DFT results

compound & symmetry & functional & result \\
\hline
La4AlGa3 & Cm & HSE06 & unit cell volume 459.8 Å³; number of formula units Z 2; volume per atom 28.74 Å³ \\
K2PdS2 & Cmc21 & PET-OMat-S (machine-learned potential) & volume of the conventional unit cell 511.8 Å³; number of formula units Z 4 \\
Ti4PdPt3SnSi3 & R3m & rSCAN & unit cell volume (hexagonal axes) 630.0 Å³; number of atoms in the cell 36 \\
Ta2RuCo2Ni3 & Amm2 & HSE06 & unit cell volume (16 atoms) 203.6 Å³; volume per atom 12.73 Å³ \\